Calculations on Cd5SSe5Zn in R3, #146 (+1% isotropic strain within the (0001) plane) with HSE06 hybrid DFT yield a lowest optical phonon at the zone centre (negative if imaginary) of 40.45 cm⁻¹.
Calculations on W3RhB3 in Cmcm with DFT-LDA yield a density of states within about 0.4 eV of the Fermi level of 0.412 states/eV per atom.